First-principles data

spinel In<sub>2</sub>CdO<sub>4</sub> (space group Fd-3m); DFT (PBE); unit cell volume (56 atoms): 805.4 Å³; volume per atom: 14.38 Å³
Y<sub>6</sub>CaO<sub>6</sub>N<sub>2</sub> (space group Fm-3m); r2SCAN meta-GGA; cell volume V: 874.2 Å³; number of atoms in the cell: 60
Ba<sub>6</sub>PoSe<sub>5</sub> (space group C2/m); r²SCAN+rVV10; cell volume V: 902.4 Å³; number of formula units Z: 2
IrCdAgH<sub>6</sub> (space group F-43m); N12; cell volume V: 319.4 Å³; number of formula units Z: 4
Zn2NCl (space group R3m); PBE+D3; unit cell volume (hexagonal axes, 12 atoms): 202.8 Å³
CdMg (space group P-6m2); DFT-LDA; volume of the conventional unit cell: 40.02 Å³; number of atoms in the cell: 2
AgCd2AlSe4 (space group I-42m); r²SCAN+D3(BJ); unit cell volume: 420.2 Å³; number of formula units Z: 2
GaSb (space group Pmmn); MACE-MPA-0 (machine-learned potential); cell volume V (Z = 2): 96.24 Å³; volume per atom: 24.06 Å³